First-principles data

| formula | space group | system | theory | remark | formation energy with Fermi level in mid gap [eV] |
|---|---|---|---|---|---|
| Li₃DySb₂ | P3̄m1 | antisite Li on the Dy sublattice (LiDy), in the growth environment that most promotes this defect | r2SCAN with HSE06 band edges | further charges may be stable | 0.19 |
| ZnBeSe₂ | I4̄2d | interstitial Se (Seᵢ), in the growth environment that most promotes this defect | r2SCAN with HSE06 band edges | - | 3.10 |
| Li2(OH)I | Pnma | interstitial I, in the growth that favours it most | r2SCAN with HSE06 band edges | - | 1.58 |
| CuGaTeS | Cc | vacant Te site (VTe), in the growth environment that most promotes this defect | r2SCAN with HSE06 band edges | further charges may be stable | 1.81 |